Crystal & Symmetry & Case & Method & Bulk elastic modulus [GPa] \\
\hline
YLuAt6 & Amm2 & - & PET-MAD-S 1.6+D3(BJ) (machine-learned potential) & 12 \\
LaCoSn & C2/m & - & r²SCAN & 53 \\
B-type AlP3O9 & P21/c & - & r²SCAN & 62 \\
monoclinic Nb9 O25 P1 & #5 & - & r²SCAN & 169 \\
monoclinic Ca1 Cl2 O2 Pb2 & #12 & - & r2SCAN+rVV10 & 31 \\
monoclinic Ba1 Ca5 O6 & #12 & - & MACE-MPA-0 (machine-learned potential) & 93 \\
tetragonal In2 Ni1 & #140 & - & r²SCAN & 77 \\
Lu2WO6 & P2/c & - & r²SCAN & 180 \\
tetragonal Hf2 Mg1 Pd2 & #127 & - & r²SCAN & 130 \\
BaAu2As2 & P21/m & - & r²SCAN & 76 \\
Nb3MoW2Ru3Ni3 & P-1 & - & GGA-PBEsol & 264 \\
rhombohedral Ir3 La1 Si7 & #167 & - & r²SCAN & 180 \\
trigonal Cu2 La1 Mg1 Si2 & #164 & - & r²SCAN & 95 \\
Y2NS & R-3m & - & r²SCAN & 126 \\
orthorhombic Al1 Ca1 Ga1 S4 & #63 & - & r²SCAN & 60 \\
Pd2Cu2Au & C2/m & - & r²SCAN & 168 \\
monoclinic Al1 Au1 Ca1 In1 & #12 & - & r²SCAN & 70 \\
CrZr6I12 & R-3 & - & r2SCAN+rVV10 & 22 \\
orthorhombic Hf1 Pt2 & #63 & - & r²SCAN & 216 \\
monoclinic Ag1 C1 La1 & #12 & - & r²SCAN & 66 \\
trigonal Hf1 O8 P2 Sr1 & #147 & - & HISS+SOC & 76 \\
monoclinic Ba2 Ca1 Sb2 & #14 & - & r2SCAN+rVV10 & 29 \\
tetragonal Bi1 Ni1 O1 Y1 & #129 & - & r²SCAN & 78 \\
monoclinic Nb7 V2 & #12 & at 2 GPa & MACE-MPA-0 (machine-learned potential) & 171 \\